DFT results

crystal  symmetry  method  remark  result  experimental value
Sm2Ta2O7Cl2  C2/m  DFT-r2SCAN  4f levels left out  computed least direct gap slope with log volume -3.09 eV; hydrostatic bulk modulus 135 GPa  -
Ba3NiSb2O9  P-3m1  r2SCAN+U  -  computed least direct gap slope with log volume -5.43 eV; log moment slope with log volume -0.01; hydrostatic bulk modulus 141 GPa  -
FeSeBr7  Pc  r2SCAN+U+rVV10  -  computed least direct gap slope with log volume 0.38 eV; log moment slope with log volume 0.03; hydrostatic bulk modulus 10.9 GPa  -
Ba3ZnON2  P4/mmm  DFT-r2SCAN  -  computed least direct gap slope with log volume 3.10 eV; hydrostatic bulk modulus 62.5 GPa  -
4H-tin(IV) sulfide  -  r2SCAN+rVV10  -  computed least direct gap slope with log volume 1.70 eV; hydrostatic bulk modulus 25.2 GPa  SnS2 (berndtite, P-3m1): bulk modulus = 29 GPa (single crystal, linear P-V fit to 5 GPa, static compression)
Sr5P8  C2/m  r2SCAN+rVV10  -  computed least direct gap slope with log volume 1.42 eV; hydrostatic bulk modulus 50.8 GPa  -
Li3VO4 (lithium orthovanadate)  Pnma  DFT-r2SCAN  -  computed least direct gap slope with log volume -0.70 eV; hydrostatic bulk modulus 65.6 GPa  -